Task: estimate the r2SCAN+rVV10 result for GeO6Sr2Tc (Cmmm, #65).
Answer: magnetic moment 0.0 μB per atom

Task: estimate the DFT (r2SCAN) result for Pt2Si2U (P4/nmm, #129).
Answer: magnetic moment 0.0 μB per atom

Q: What does DFT (r2SCAN) give for BaInSn (P3m1, #156)?
A: The magnetic moment is 0.0 μB per atom.

Task: estimate the r2SCAN+U result for Ag3Cl10Co2 (R-3, #148) (remark: the magnetic order is undecided).
Answer: magnetic moment 0.2 μB per atom

Q: What does DFT-PBE give for AuCsPt2Te4 (Cmmm, #65)?
A: The magnetic moment is 0.0 μB per atom.

Q: What does r2SCAN+U give for ordered Rb0.5K0.5Fe2O4 (P312, #149)?
A: The magnetic moment is 0.0 μB per atom.

Q: What does r2SCAN+rVV10 give for TbBiTe3 (R-3m) (remark: 4f moments left out)?
A: The magnetic moment is 0.0 μB per atom.

Task: estimate the r2SCAN+rVV10 result for Cs2CrSnBr6 (P4/mmm).
Answer: magnetic moment 0.4 μB per atom

Task: estimate the r2SCAN+rVV10 result for lithium niobite (P63/mmc, #194).
Answer: magnetic moment 0.0 μB per atom

Task: estimate the DFT (r2SCAN) result for cesium lithium tungstate (P31c, #159).
Answer: magnetic moment 0.0 μB per atom

Q: What does DFT (r2SCAN) give for Tc2Ir7C (P3m1)?
A: The magnetic moment is 0.0 μB per atom.

Task: estimate the r2SCAN+rVV10 result for F5KLuNa (C2221, #20).
Answer: magnetic moment 0.0 μB per atom